{"compound": "PdKCsTe₂", "space_group": "Imm2", "method": "r²SCAN+rVV10", "electron effective mass [mₑ]": 0.59}
{"compound": "AuBaSi", "space_group": "P6̄m2", "method": "r²SCAN", "ε2 at 3 eV excluding the intraband (Drude) term": 2.7, "ε2 at 5 eV excluding the intraband (Drude) term": 6.9}
{"compound": "AuMg₅Y₆", "space_group": "Cmmm", "method": "r²SCAN", "optical dielectric constant (real part, 633 nm)": -3.8, "imaginary part of the dielectric function at 633 nm": 18}
{"compound": "PdRb₂F₆", "space_group": "Fm3̄m", "method": "HSE06", "calculated band gap Eg [eV]": 4.61}
{"compound": "Zr₀.₃₇₅Hf₀.₆₂₅O₂", "space_group": "P2₁/c", "system": "random solid solution", "method": "HSE06", "calculated E_gap with SO coupling [eV]": 5.41, "calculated Eg^dir [eV]": 5.48, "calculated bandgap bowing coefficient b [eV]": 0.40}
{"compound": "ordered Sr₀.₂₅Ca₀.₇₅O", "space_group": "Pm3̄m", "system": "interstitial H", "method": "DD-RSH-CAM", "trap level Et − Ev (1+/1−) [eV]": 4.70, "trap depth Ec − Et (1+/1−) [eV]": 2.06}
{"compound": "YBiS", "space_group": "P4/nmm", "method": "r²SCAN+rVV10", "unscreened intraband plasma energy [eV]": 5.85, "minimum unscreened ħω_p over polarizations [eV]": 1.46, "lowest volume plasmon energy Ep [eV]": 10.81, "negative of the ratio of the real to the imaginary part of the permittivity at 633 nm": 0.92, "solar absorptance αs (opaque) [%]": 42}
{"compound": "Au₅Ag₂Cu₄", "space_group": "C2/m", "method": "r²SCAN", "cell volume per atom [Å^3/atom]": 15.4}